With rev-vdW-DF2, we obtain for Hg3ZnSeTe3 [Pmm2] (+2.4% biaxial strain in the (001) plane) a calculated electronic band gap of 0.0 eV.

Calculations on the random-alloy phase of GdV0.375Ga0.625O3 [No. 62] with hybrid DFT (HSE06) yield a calculated electronic band gap of 2.8 eV.